Computed values

Meep, on r2SCAN predicts that Mg3Nb6O11 (P-3m1) (gap: own, wavelength: 532, pitch: 239, height: 266) has an efficiency of a flat lens's zone at 532 nm of 10.3 %. Meep, on r2SCAN+rVV10 with the gap of HSE06 predicts that SrBi2O(BO3)2 (P6_3/m) has an efficiency of a flat lens's zone at 532 nm of 38.4 %.